Calculated properties

Task: estimate the r2SCAN+rVV10 result for Fm-3m PbS(100) on Pm-3m SrZrO3(100).
Answer: interfacial work of separation 1.25 J/m², closest atomic contact across the interface 2.71 angstrom and interfacial dipole 0.580 eV

Q: What does r2SCAN+rVV10 give for Im-3m W(110) on Cmcm Zr3AlN(001)?
A: The interfacial work of separation is 4.27 J/m², the closest atomic contact across the interface is 2.60 angstrom and the interfacial contact potential is 1.08 eV.

Q: What does r2SCAN+rVV10 give for a cubic CsPbBr$_{3}$(100)/Ba$_{2}$NF(10-14) junction?
A: The interfacial work of separation is 0.96 J/m², the closest atomic contact across the interface is 2.15 angstrom and the interfacial dipole is 1.98 eV.

Task: estimate the r2SCAN+rVV10 result for a ScPt(110)/BaSiO$_{3}$(001) junction (remark: this method failed a lab check: work of separation).
Answer: interfacial work of separation 1.47 J/m²